When ZnRuZr$_{2}$ (P4/mmm) is calculated with HSE06 hybrid DFT, the volume of the conventional unit cell (4 atoms) is 71.31 Å³ and the volume per atom is 17.83 Å³.

When TeAsF (P3m1) is calculated with PET-MAD-S 1.6+D3(BJ) (machine-learned potential) (remark: doubtful: it relaxed to a cell whose proportions differ from the given one's by over 8%), the unit cell volume (3 atoms) is 61.32 Å³ and the volume per atom is 20.44 Å³.

We ran MACE-MPA-0 (machine-learned potential) on CdSnGeO5 (C2/c) and found that its unit cell volume (32 atoms) is 426.7 Å³.

When Sc3PdCu8 (P3m1) is calculated with r2SCAN meta-GGA, the unit-cell volume (Z = 1) is 169.2 Å³ and the volume per atom is 14.10 Å³.

When Ca16RhSi7O32 (Cm) is calculated with r2SCAN meta-GGA, the cell volume V is 1552 Å³, the number of atoms in the cell is 112 and the volume per atom is 13.86 Å³.

When CrFePd5Pt (Amm2) is calculated with r2SCAN meta-GGA, the unit cell volume is 233.8 Å³, the number of formula units Z is 2 and the volume per atom is 14.61 Å³.

When Ni$_{5}$Ba$_{2}$O$_{10}$Br$_{2}$ (P-1) is calculated with r2SCAN+rVV10, the unit cell volume is 321.3 Å³ and the number of formula units Z is 1.

When CoPtO3 (C2/m) is calculated with r2SCAN+U, the unit cell volume (Z = 4) is 214.2 Å³.

We ran PET-OMat-S (machine-learned potential) on NiCo$_{2}$Fe$_{3}$ (P4/mmm) and found that its unit cell volume is 68.76 Å³ and its number of formula units Z is 1.

When NbTa$_{2}$HfC$_{4}$ (Pmmm) is calculated with DFT (PBEsol), the conventional cell volume is 89.86 Å³ and the number of atoms in the cell is 8.

We ran r2SCAN+rVV10 on Bi$_{2}$InAc (P4/mmm) and found that its unit cell volume is 126.1 Å³, its number of atoms in the cell is 4 and its volume per atom is 31.52 Å³.

When ZrNbTi2Si4 (Pmm2) is calculated with PET-MAD-S 1.6 (machine-learned potential), the unit cell volume (8 atoms) is 127.7 Å³ and the volume per atom is 15.96 Å³.

When Zn$_{4}$IrFe (C2/m) is calculated with HSE06 hybrid DFT, the cell volume V (Z = 2) is 165.9 Å³.

When PdTi austenite is calculated with optB88-vdW, the volume of the conventional unit cell is 31.79 Å³ and the number of atoms in the cell is 2.

We ran r2SCAN meta-GGA on Cu$_{4}$CsS$_{3}$ (P4/mmm) and found that its conventional cell volume (Z = 1) is 151.0 Å³ and its volume per atom is 18.88 Å³.

When wurtzite CdS is calculated with AM05, the cell volume is 100.2 Å³, the number of atoms in the cell is 4 and the volume per atom is 25.06 Å³.

When In$_{2}$LaNC$_{2}$ (P-3m1) is calculated with HSE06 hybrid DFT, the unit cell volume is 90.53 Å³ and the number of formula units Z is 1.

We ran r2SCAN+rVV10 on AuTlI$_{2}$ (I4/mcm) and found that its conventional cell volume is 580.5 Å³ and its number of formula units Z is 4.

When Ag$_{2}$BaS$_{2}$ (I4$_{1}$/amd) is calculated with Hartree-Fock, the volume of the unit cell is 627.4 Å³, the number of atoms in the cell is 20 and the volume per atom is 31.37 Å³.

When Bi$_{4}$PtNi$_{3}$Ti$_{3}$ (Cm) is calculated with SevenNet-0 (machine-learned potential), the conventional cell volume is 458.6 Å³ and the number of atoms in the cell is 22.

When Cd5Se3Te2 (Imm2) is calculated with DFT (PBEsol), the unit-cell volume is 607.8 Å³ and the number of formula units Z is 2.

We ran r2SCAN+rVV10 on NaTaN2 (Fd-3m) and found that its cell volume V is 724.5 Å³, its number of atoms in the cell is 64 and its volume per atom is 11.32 Å³.

When InAl$_{4}$Ga$_{2}$P$_{7}$ (Cm) is calculated with r2SCAN meta-GGA, the unit cell volume is 591.8 Å³, the number of atoms in the cell is 28 and the volume per atom is 21.14 Å³.

When Cr$_{4}$CaO$_{8}$ (R-3m) is calculated with r2SCAN+U, the cell volume (hexagonal axes) is 483.2 Å³ and the number of atoms in the cell is 39.